Calculated properties

1. ZrCoP in Pnma, holes: r2SCAN with spin–orbit coupling (remark: The undoped crystal's own electrons and holes change the coefficient by 10 μV/K or more up to 10²¹ per cm³ at 300 K, up to 10²¹ at 600 K and up to 10²¹ at 900 K, and the second set's often at heavier doping and lower temperature too. Those values, of which some even have their sign reversed, hang on the overlap, and on giving electrons and holes the same relaxation time. r2SCAN can close a real gap. HSE06 gives these bands no gap) thermopower S with 1e+18 carriers/cm³ at 900 K -29 μV K⁻¹, thermopower S with 1e+19 carriers/cm³ at 900 K -29 μV K⁻¹, thermopower S with 1e+20 carriers/cm³ at 900 K -25 μV K⁻¹, thermopower S with 1e+21 carriers/cm³ at 900 K 13 μV K⁻¹
2. HfO2 in Pca21, electrons: HSE06 with spin–orbit coupling thermopower S with 1e+18 carriers/cm³ at 900 K -824 μV K⁻¹, thermopower S with 1e+19 carriers/cm³ at 900 K -625 μV K⁻¹, thermopower S with 1e+20 carriers/cm³ at 900 K -428 μV K⁻¹, thermopower S with 1e+21 carriers/cm³ at 900 K -234 μV K⁻¹
3. BaMgP$_{2}$O$_{7}$ in P2$_{1}$/c, No. 14, conduction electrons: HSE06 with spin–orbit coupling thermopower S with 1e+18 carriers/cm³ at 900 K -550 μV K⁻¹, thermopower S with 1e+19 carriers/cm³ at 900 K -353 μV K⁻¹, thermopower S with 1e+20 carriers/cm³ at 900 K -168 μV K⁻¹
4. CaZn$_{2}$F$_{6}$ in C2/m, No. 12, hole transport: HSE06 with spin–orbit coupling thermopower S with 1e+18 carriers/cm³ at 900 K 851 μV K⁻¹, thermopower S with 1e+19 carriers/cm³ at 900 K 653 μV K⁻¹, thermopower S with 1e+20 carriers/cm³ at 900 K 455 μV K⁻¹, thermopower S with 1e+21 carriers/cm³ at 900 K 258 μV K⁻¹
5. IrGa3 in P42/mnm, holes: r2SCAN with spin–orbit coupling (remark: The undoped crystal's own electrons and holes change the coefficient by 10 μV/K or more up to 10²⁰ per cm³ at 300 K, up to 10²⁰ at 600 K and up to 10²¹ at 900 K, and the second set's often at heavier doping and lower temperature too. Those values, of which some even have their sign reversed, hang on the gap, and on giving electrons and holes the same relaxation time. HSE06 gives these bands no gap) thermopower S with 1e+18 carriers/cm³ at 900 K -37 μV K⁻¹, thermopower S with 1e+19 carriers/cm³ at 900 K -32 μV K⁻¹, thermopower S with 1e+20 carriers/cm³ at 900 K 24 μV K⁻¹, thermopower S with 1e+21 carriers/cm³ at 900 K 134 μV K⁻¹
6. K$_{2}$NaInAs$_{2}$ in Ibam, No. 72, hole transport: r2SCAN with spin–orbit coupling (remark: The undoped crystal's own electrons and holes change the coefficient by 10 μV/K or more up to 10¹⁸ per cm³ at 900 K, and the second set's often at heavier doping and lower temperature too. Those values hang on the gap, and on giving electrons and holes the same relaxation time. r2SCAN usually makes a gap too narrow. HSE06 gives these bands a gap of 1.37 eV) thermopower S with 1e+18 carriers/cm³ at 900 K 682 μV K⁻¹, thermopower S with 1e+19 carriers/cm³ at 900 K 516 μV K⁻¹, thermopower S with 1e+20 carriers/cm³ at 900 K 320 μV K⁻¹, thermopower S with 1e+21 carriers/cm³ at 900 K 145 μV K⁻¹
7. SrZrO$_{3}$ in Cmcm, No. 63, conduction electrons: r2SCAN with spin–orbit coupling thermopower S with 1e+18 carriers/cm³ at 900 K -662 μV K⁻¹, thermopower S with 1e+19 carriers/cm³ at 900 K -465 μV K⁻¹, thermopower S with 1e+20 carriers/cm³ at 900 K -276 μV K⁻¹, thermopower S with 1e+21 carriers/cm³ at 900 K -133 μV K⁻¹
8. Ba$_{2}$TiSe$_{4}$ in P2$_{1}$/m, No. 11, hole transport: HSE06 with spin–orbit coupling thermopower S with 1e+18 carriers/cm³ at 900 K 720 μV K⁻¹, thermopower S with 1e+19 carriers/cm³ at 900 K 522 μV K⁻¹, thermopower S with 1e+20 carriers/cm³ at 900 K 323 μV K⁻¹, thermopower S with 1e+21 carriers/cm³ at 900 K 125 μV K⁻¹
9. PtTi$_{3}$S$_{8}$ in R$\bar{3}$m, No. 166, conduction electrons: HSE06 with spin–orbit coupling thermopower S with 1e+18 carriers/cm³ at 900 K -93 μV K⁻¹, thermopower S with 1e+19 carriers/cm³ at 900 K -492 μV K⁻¹, thermopower S with 1e+20 carriers/cm³ at 900 K -339 μV K⁻¹, thermopower S with 1e+21 carriers/cm³ at 900 K -178 μV K⁻¹
10. Rb3Sc(OH)6 in R-3c, electrons: r2SCAN with spin–orbit coupling thermopower S with 1e+18 carriers/cm³ at 900 K -555 μV K⁻¹, thermopower S with 1e+19 carriers/cm³ at 900 K -358 μV K⁻¹, thermopower S with 1e+20 carriers/cm³ at 900 K -174 μV K⁻¹
11. Ba$_{3}$BN$_{3}$ in P4/mmm, No. 123, hole transport: r2SCAN with spin–orbit coupling (remark: The undoped crystal's own electrons and holes change the coefficient by 10 μV/K or more up to 10¹⁸ per cm³ at 600 K and up to 10¹⁹ at 900 K, and the second set's often at heavier doping and lower temperature too. Those values hang on the gap, and on giving electrons and holes the same relaxation time. r2SCAN usually makes a gap too narrow. HSE06 gives these bands a gap of 1.31 eV) thermopower S with 1e+19 carriers/cm³ at 900 K 536 μV K⁻¹, thermopower S with 1e+20 carriers/cm³ at 900 K 396 μV K⁻¹, thermopower S with 1e+21 carriers/cm³ at 900 K 218 μV K⁻¹
12. AgMg$_{2}$GaS$_{4}$ in I$\bar{4}$2m, No. 121, hole transport: HSE06 with spin–orbit coupling thermopower S with 1e+18 carriers/cm³ at 900 K 845 μV K⁻¹, thermopower S with 1e+19 carriers/cm³ at 900 K 647 μV K⁻¹, thermopower S with 1e+20 carriers/cm³ at 900 K 448 μV K⁻¹, thermopower S with 1e+21 carriers/cm³ at 900 K 251 μV K⁻¹
13. KAlAs$_{2}$O$_{7}$ in P$\bar{1}$, No. 2, hole transport: HSE06 with spin–orbit coupling (remark: The holes are so heavy that they may hop rather than move in bands, which the calculation assumes) thermopower S with 1e+18 carriers/cm³ at 900 K 795 μV K⁻¹, thermopower S with 1e+19 carriers/cm³ at 900 K 596 μV K⁻¹, thermopower S with 1e+20 carriers/cm³ at 900 K 398 μV K⁻¹, thermopower S with 1e+21 carriers/cm³ at 900 K 199 μV K⁻¹
14. NaTlO2 in R-3m, electrons: HSE06 with spin–orbit coupling thermopower S with 1e+18 carriers/cm³ at 900 K -472 μV K⁻¹, thermopower S with 1e+19 carriers/cm³ at 900 K -278 μV K⁻¹, thermopower S with 1e+20 carriers/cm³ at 900 K -111 μV K⁻¹
15. BiCuSCl2 in Cmcm, electrons: HSE06 with spin–orbit coupling thermopower S with 1e+18 carriers/cm³ at 900 K -645 μV K⁻¹, thermopower S with 1e+19 carriers/cm³ at 900 K -460 μV K⁻¹, thermopower S with 1e+20 carriers/cm³ at 900 K -266 μV K⁻¹, thermopower S with 1e+21 carriers/cm³ at 900 K -91 μV K⁻¹
16. La3BiO3 in C2/m, electrons: r2SCAN with spin–orbit coupling (remark: The undoped crystal's own electrons and holes change the coefficient by 10 μV/K or more up to 10¹⁸ per cm³ at 600 K and up to 10²⁰ at 900 K, and the second set's often at heavier doping and lower temperature too. Those values, of which some even have their sign reversed, hang on the gap, and on giving electrons and holes the same relaxation time. r2SCAN usually makes a gap too narrow. HSE06 gives these bands a gap of 0.89 eV) thermopower S with 1e+18 carriers/cm³ at 900 K 354 μV K⁻¹, thermopower S with 1e+19 carriers/cm³ at 900 K 96 μV K⁻¹, thermopower S with 1e+20 carriers/cm³ at 900 K -364 μV K⁻¹, thermopower S with 1e+21 carriers/cm³ at 900 K -197 μV K⁻¹
17. Rb3BAs2 in C2/c, holes: r2SCAN with spin–orbit coupling thermopower S with 1e+18 carriers/cm³ at 900 K 746 μV K⁻¹, thermopower S with 1e+19 carriers/cm³ at 900 K 548 μV K⁻¹, thermopower S with 1e+20 carriers/cm³ at 900 K 350 μV K⁻¹, thermopower S with 1e+21 carriers/cm³ at 900 K 160 μV K⁻¹
18. CsHSi2O5 in Pnma, electrons: HSE06 with spin–orbit coupling thermopower S with 1e+18 carriers/cm³ at 900 K -547 μV K⁻¹, thermopower S with 1e+19 carriers/cm³ at 900 K -351 μV K⁻¹, thermopower S with 1e+20 carriers/cm³ at 900 K -167 μV K⁻¹
19. CuInSiTe$_{4}$ in I$\bar{4}$, No. 82, conduction electrons: HSE06 with spin–orbit coupling thermopower S with 1e+18 carriers/cm³ at 900 K -690 μV K⁻¹, thermopower S with 1e+19 carriers/cm³ at 900 K -492 μV K⁻¹, thermopower S with 1e+20 carriers/cm³ at 900 K -298 μV K⁻¹, thermopower S with 1e+21 carriers/cm³ at 900 K -132 μV K⁻¹
20. Ca$_{2}$Al(SO$_{4}$)$_{2}$ClF$_{2}$·4H$_{2}$O in I4/m, No. 87, conduction electrons: r2SCAN with spin–orbit coupling thermopower S with 1e+18 carriers/cm³ at 900 K -551 μV K⁻¹, thermopower S with 1e+19 carriers/cm³ at 900 K -354 μV K⁻¹, thermopower S with 1e+20 carriers/cm³ at 900 K -169 μV K⁻¹
21. Y$_{4}$N$_{2}$Te$_{2}$S in C2/m, No. 12, conduction electrons: HSE06 with spin–orbit coupling thermopower S with 1e+18 carriers/cm³ at 900 K -666 μV K⁻¹, thermopower S with 1e+19 carriers/cm³ at 900 K -468 μV K⁻¹, thermopower S with 1e+20 carriers/cm³ at 900 K -271 μV K⁻¹, thermopower S with 1e+21 carriers/cm³ at 900 K -79 μV K⁻¹
22. Ba$_{3}$P$_{4}$O$_{13}$ in P$\bar{1}$, No. 2, hole transport: HSE06 with spin–orbit coupling (remark: The holes are so heavy that they may hop rather than move in bands, which the calculation assumes) thermopower S with 1e+18 carriers/cm³ at 900 K 811 μV K⁻¹, thermopower S with 1e+19 carriers/cm³ at 900 K 613 μV K⁻¹, thermopower S with 1e+20 carriers/cm³ at 900 K 414 μV K⁻¹, thermopower S with 1e+21 carriers/cm³ at 900 K 218 μV K⁻¹
23. BaMg2Sb2 in P-3m1, electrons: HSE06 with spin–orbit coupling thermopower S with 1e+18 carriers/cm³ at 900 K -652 μV K⁻¹, thermopower S with 1e+19 carriers/cm³ at 900 K -460 μV K⁻¹, thermopower S with 1e+20 carriers/cm³ at 900 K -266 μV K⁻¹, thermopower S with 1e+21 carriers/cm³ at 900 K -97 μV K⁻¹
24. La$_{3}$RhO$_{6}$ in R$\bar{3}$, No. 148, conduction electrons: HSE06 with spin–orbit coupling (remark: The electrons are so heavy that they may hop rather than move in bands, which the calculation assumes) thermopower S with 1e+18 carriers/cm³ at 900 K -813 μV K⁻¹, thermopower S with 1e+19 carriers/cm³ at 900 K -615 μV K⁻¹, thermopower S with 1e+20 carriers/cm³ at 900 K -416 μV K⁻¹, thermopower S with 1e+21 carriers/cm³ at 900 K -213 μV K⁻¹
25. CdGaPS in R3m, No. 160, hole transport: r2SCAN with spin–orbit coupling thermopower S with 1e+18 carriers/cm³ at 900 K 667 μV K⁻¹, thermopower S with 1e+19 carriers/cm³ at 900 K 470 μV K⁻¹, thermopower S with 1e+20 carriers/cm³ at 900 K 277 μV K⁻¹, thermopower S with 1e+21 carriers/cm³ at 900 K 122 μV K⁻¹
26. SeS$_{2}$ in C2, No. 5, hole transport: r2SCAN with spin–orbit coupling thermopower S with 1e+18 carriers/cm³ at 900 K 701 μV K⁻¹, thermopower S with 1e+19 carriers/cm³ at 900 K 503 μV K⁻¹, thermopower S with 1e+20 carriers/cm³ at 900 K 308 μV K⁻¹, thermopower S with 1e+21 carriers/cm³ at 900 K 135 μV K⁻¹
27. BaPt$_{2}$P$_{3}$ in P2$_{1}$/c, No. 14, hole transport: r2SCAN with spin–orbit coupling (remark: The undoped crystal's own electrons and holes change the coefficient by 10 μV/K or more up to 10¹⁸ per cm³ at 300 K, up to 10²⁰ at 600 K and up to 10²⁰ at 900 K, and the second set's often at heavier doping and lower temperature too. Those values hang on the gap, and on giving electrons and holes the same relaxation time. r2SCAN usually makes a gap too narrow. HSE06 gives these bands a gap of 0.46 eV) thermopower S with 1e+18 carriers/cm³ at 900 K 13 μV K⁻¹, thermopower S with 1e+19 carriers/cm³ at 900 K 30 μV K⁻¹, thermopower S with 1e+20 carriers/cm³ at 900 K 150 μV K⁻¹, thermopower S with 1e+21 carriers/cm³ at 900 K 116 μV K⁻¹
28. MgGa2Se4 in I-4, electrons: HSE06 with spin–orbit coupling thermopower S with 1e+18 carriers/cm³ at 900 K -441 μV K⁻¹, thermopower S with 1e+19 carriers/cm³ at 900 K -249 μV K⁻¹, thermopower S with 1e+20 carriers/cm³ at 900 K -105 μV K⁻¹
29. α-CuGaO$_{2}$, hole transport: HSE06 with spin–orbit coupling thermopower S with 1e+18 carriers/cm³ at 900 K 866 μV K⁻¹, thermopower S with 1e+19 carriers/cm³ at 900 K 668 μV K⁻¹, thermopower S with 1e+20 carriers/cm³ at 900 K 469 μV K⁻¹, thermopower S with 1e+21 carriers/cm³ at 900 K 269 μV K⁻¹
30. Ca$_{2}$GaGeP in P2$_{1}$/m, No. 11, hole transport: r2SCAN with spin–orbit coupling (remark: The undoped crystal's own electrons and holes change the coefficient by 10 μV/K or more up to 10¹⁹ per cm³ at 300 K, up to 10¹⁹ at 600 K and up to 10²⁰ at 900 K, and the second set's often at heavier doping and lower temperature too. Those values hang on the gap, and on giving electrons and holes the same relaxation time. r2SCAN usually makes a gap too narrow. HSE06 gives these bands a gap of 0.34 eV) thermopower S with 1e+18 carriers/cm³ at 900 K 37 μV K⁻¹, thermopower S with 1e+19 carriers/cm³ at 900 K 48 μV K⁻¹, thermopower S with 1e+20 carriers/cm³ at 900 K 102 μV K⁻¹
31. SrHBr in P4/nmm, No. 129, conduction electrons: HSE06 with spin–orbit coupling thermopower S with 1e+18 carriers/cm³ at 900 K -570 μV K⁻¹, thermopower S with 1e+19 carriers/cm³ at 900 K -373 μV K⁻¹, thermopower S with 1e+20 carriers/cm³ at 900 K -194 μV K⁻¹, thermopower S with 1e+21 carriers/cm³ at 900 K -94 μV K⁻¹
32. BeSiSb$_{2}$ in I$\bar{4}$2d, No. 122, hole transport: HSE06 with spin–orbit coupling thermopower S with 1e+18 carriers/cm³ at 900 K 396 μV K⁻¹, thermopower S with 1e+19 carriers/cm³ at 900 K 361 μV K⁻¹, thermopower S with 1e+20 carriers/cm³ at 900 K 186 μV K⁻¹